Cd3 Na4 O8 Pa1 (No. 166); DFT-r2SCAN; states at the Fermi level 0.23 per eV per atom
Pb1 S2 Tl2 (No. 164); r2SCAN+rVV10; states at the Fermi level 0.008 per eV per atom
Ag3 Al2 Au8 (No. 10); DFT-r2SCAN; states at the Fermi level 0.30 per eV per atom
TiNbC2 (P4/mmm); DFT-r2SCAN; states at the Fermi level 0.30 per eV per atom